Computed values

Within r²SCAN+rVV10, ZrGeAs (P4/nmm, no. 129) is found to have a volume of the conventional unit cell of 112.5 Å³ and a number of formula units Z of 2.
Rb2PdF6 (P-3m1) was studied in r²SCAN+D3(BJ), where its volume of the conventional unit cell (9 atoms) equals 141.6 Å³ and its volume per atom equals 15.73 Å³.
Within PBEsol, AgCu3Co2Sn2 (Amm2, no. 38) is found to have a unit cell volume (16 atoms) of 223.7 Å³.
Within r²SCAN+U, Ca5Ni2O8 (Immm) is found to have a unit cell volume of 387.6 Å³ and a number of atoms in the cell of 30.
Rb2SnAs2 (Ibam, no. 72) was studied in r²SCAN+rVV10, where its unit cell volume equals 718.0 Å³ and its number of atoms in the cell equals 20.
Co3TiO8 (P63mc, no. 186) was studied in r²SCAN+U, where its unit-cell volume equals 238.6 Å³ and its number of formula units Z equals 2.
Within MACE-MPA-0 (machine-learned potential), Cu3PS2Se2 (Fmm2) is found to have a unit cell volume (32 atoms) of 617.0 Å³.
ThIr (Pm-3m, no. 221) was studied in PBE, where its unit cell volume (2 atoms) equals 45.74 Å³.
Within vdW-DF2, ordered InAl0.5Ga0.5Se3 (P1, no. 1) is found to have a volume of the unit cell of 307.2 Å³ and a number of atoms in the cell of 10.
Within MS0, ZrGe3Si2N8 (R-3m) is found to have a volume of the unit cell (hexagonal axes) of 422.7 Å³, a number of atoms in the cell of 42 and a volume per atom of 10.06 Å³.
Ca3YAlTi3O12 (P1, no. 1) was studied in B3LYP, where its cell volume (Z = 1) equals 222.2 Å³ and its volume per atom equals 11.11 Å³.
Within r2SCAN, WN (P63mc, no. 186) is found to have a cell volume V (Z = 2) of 46.73 Å³ and a volume per atom of 11.68 Å³.
Within PET-OMat-S+D3(BJ) (machine-learned potential), α-Li2O is found to have a unit cell volume of 92.50 Å³, a number of atoms in the cell of 12 and a volume per atom of 7.709 Å³.
Within PBE, Cr2CN (P-6m2, no. 187) is found to have a conventional cell volume of 65.51 Å³, a number of atoms in the cell of 8 and a volume per atom of 8.189 Å³.
SrIrF6 (R-3, no. 148) was studied in r2SCAN, where its unit cell volume (hexagonal axes, 24 atoms) equals 383.0 Å³.
Within PBE, ordered HgSe0.5Te0.5 (R-3m, no. 166) is found to have a volume of the conventional unit cell (hexagonal axes) of 320.1 Å³ and a number of atoms in the cell of 12.
Y3GaSe4S2 (P1, no. 1) was studied in PBEsol, where its unit cell volume equals 482.3 Å³, its number of formula units Z equals 2 and its volume per atom equals 24.12 Å³.
Cs2AuI4 (P4/mmm) was studied in r²SCAN+rVV10, where its unit cell volume (Z = 1) equals 344.3 Å³.
In6GaSbAs6 (R3m, no. 160) was studied in PBEsol, where its cell volume (hexagonal axes, 42 atoms) equals 1189 Å³ and its volume per atom equals 28.30 Å³.
KRbSrCd2S4 (Cm, no. 8) was studied in PET-OMat-S+D3(BJ) (machine-learned potential), where its volume of the conventional unit cell equals 494.8 Å³ and its number of formula units Z equals 2.
LaNiC2 (Amm2, no. 38) was studied in revPBE, where its volume of the conventional unit cell (Z = 2) equals 114.0 Å³ and its volume per atom equals 14.25 Å³.
NaCuMnSe2 (Cm) was studied in SevenNet-0 (machine-learned potential), where its unit cell volume (10 atoms) equals 214.1 Å³.
Within SevenNet-l3i5 (machine-learned potential), NiSi (P4/mmm) (remark: doubtful: it relaxed to a cell whose proportions differ from the given one's by over 8%) is found to have a unit cell volume of 22.62 Å³ and a number of atoms in the cell of 2.
Ta2ReAu (P4/mmm, no. 123) was studied in r2SCAN, where its conventional cell volume equals 339.2 Å³ and its number of formula units Z equals 5.